Simulation summary

According to r²SCAN+rVV10, C₃₀H₂₄F₆N₈O₈S₂Zn (P-1) has a unit cell volume (79 atoms) of 806.6 Å³ and a volume per atom of 10.21 Å³.
At the DFT-PBEsol level, Ba₃Sn₂O₇ (Cmmm) shows a cell volume V of 372.6 Å³ and a number of atoms in the cell of 24.
According to DFT-r2SCAN, Fr2AmO4 (I4/mmm) has a cell volume V (Z = 2) of 300.6 Å³.
According to DFT-PBEsol, Mg₃Cd₂O₅ (C2/m) has a volume of the conventional unit cell of 217.5 Å³, a number of formula units Z of 2 and a volume per atom of 10.87 Å³.
At the r²SCAN-L level, ordered In₀.₅Ga₀.₅As₀.₅P₀.₅ (P-4m2) shows a cell volume V (8 atoms) of 194.4 Å³.
At the r²SCAN+rVV10 level, Th₇Se₈ (Fm-3m) shows a volume of the conventional unit cell (60 atoms) of 1628 Å³ and a volume per atom of 27.13 Å³.
At the DFT-r2SCAN level, RuPd₃ (Pm-3m) shows a volume of the unit cell of 58.28 Å³, a number of formula units Z of 1 and a volume per atom of 14.57 Å³.
According to DFT-PBEsol, PbGe₂Te₃ (P2₁/m) has a unit cell volume of 342.2 Å³ and a number of formula units Z of 2.
According to PET-MAD-S 1.6 (machine-learned potential), B4P2AsSb (P-4m2) has a unit cell volume (8 atoms) of 108.8 Å³.
According to TM, Ga2SnS (I-42d) has a conventional cell volume (16 atoms) of 393.4 Å³.
At the DFT-HSE06 level, BaSrTe₂O₆ (R-3) shows a unit cell volume (hexagonal axes) of 587.4 Å³ and a number of formula units Z of 3.
At the DFT-PBEsol level, NiCu₃Al₂ (C2/m) shows a unit cell volume of 148.7 Å³ and a number of formula units Z of 2.
At the DFT-r2SCAN level, MgCuSn (P4₂/mmc) shows a unit cell volume of 118.9 Å³, a number of formula units Z of 2 and a volume per atom of 19.81 Å³.
According to r²SCAN+rVV10, CdBeSe₂ (Pna2₁) has a unit cell volume of 351.2 Å³ and a number of formula units Z of 4.
According to rev-vdW-DF2, copper monobromide-IV has a cell volume of 86.92 Å³ and a number of formula units Z of 2.
According to DFT-r2SCAN, Zr2TcCo (Fm-3m) has a cell volume of 273.1 Å³, a number of formula units Z of 4 and a volume per atom of 17.07 Å³.
At the DFT-r2SCAN level, Be₇GeN₆ (C222) shows a unit cell volume of 206.6 Å³ and a number of formula units Z of 2.
According to vdW-DF3-opt2, Sr₂CdBr₆ (R-3m) has a unit-cell volume (hexagonal axes) of 898.8 Å³ and a number of atoms in the cell of 27.
According to optB88-vdW, HfTaSi (P4/nmm) has a volume of the conventional unit cell of 107.4 Å³ and a number of atoms in the cell of 6.
According to DFT-r2SCAN, Sr2ScTaO6 (I4/m) has a unit cell volume of 261.8 Å³ and a number of formula units Z of 2.
At the PET-MAD-S 1.6+D3(BJ) (machine-learned potential) level, tetragonal strontium hafnium oxide shows a unit cell volume (Z = 4) of 270.8 Å³.
According to HSEsol, dipotassium disilicate (Cc) has a unit cell volume (Z = 12) of 1641 Å³.
At the DFT-HSE06 level, ZnWN2 (P63/mmc) shows a cell volume V (Z = 2) of 78.96 Å³.
According to DFT-HSE06, lanthanum yttriate (P-6m2) has a volume of the conventional unit cell of 102.3 Å³ and a number of atoms in the cell of 5.